{"compound": "Ba2Pt5Ga4", "space_group": "Fmmm, No. 69", "method": "r2SCAN", "bulk resistivity times mean free path along the axis where the product is largest [×10⁻¹⁶ Ω m²]": 51.0}
{"compound": "Hf2ON2", "space_group": "P1", "system": "interstitial Cu", "method": "the study of a defect (r²SCAN, against HSE06's band edges)", "E_form (mid-gap Fermi level, growth conditions favoring the defect) [eV]": 2.03, "interstitial formation energy at mid-gap (elemental reference) [eV]": 2.03}
{"compound": "Ag2CdSnTe3S(11-1) surface", "space_group": "Cm, No. 8", "system": "Ag termination above Te, from the bulk band edges", "method": "r²SCAN+rVV10", "surface EA [eV]": 5.22}
{"compound": "K5TlF6", "space_group": "C2/m, No. 12", "method": "r2SCAN", "calculated direct band gap with SOC [eV]": 4.89}